DFT results

Compound & Symmetry & Theory & Remark & Magnetic moment per formula unit [μB] \\
\hline
monoclinic Rb$_{2}$Cu$_{2}$Mn$_{2}$Te$_{3}$S & C2 & r2SCAN & not the ground state & 10.00 \\
tetragonal Sr$_{2}$HfGeO$_{6}$ & I4/m & PBE0 & - & 0.00 \\
tetragonal actinium tin germanide (AcSnGe) & I4$_{1}$md & r2SCAN & - & 0.00 \\
tetragonal Eu$_{2}$O$_{2}$I & I4/mmm & PBE & - & 13.0 \\
tetragonal vanadium nickel germanide (VNi$_{12}$Ge$_{3}$) & P4/mmm & r2SCAN & - & 0.00 \\
Sr4Be6AlSi & P-6m2 & r2SCAN+rVV10 & - & 0.00 \\
tetragonal beryllium nickel hafnium sulfide (BeNiHfS$_{4}$) & I4/mcm & r2SCAN+rVV10 & - & 0.00 \\
FeZn & Pm-3m & LDA & another spin order may be lower & 1.72 \\